Calculated properties

* stibnite antimony(III) sulfide (Pnma), -1.5% uniaxial strain parallel to [001]: r²SCAN+D3(BJ) average electron effective mass 0.40 m₀
* CoTi2S4 (C2/m): DFT-r2SCAN volumetric mass density 4.12 g/cm³, energy relative to competing phases -4 meV atom⁻¹, cohesive energy 5.04 eV per atom, D(EF) 0.38 per eV per atom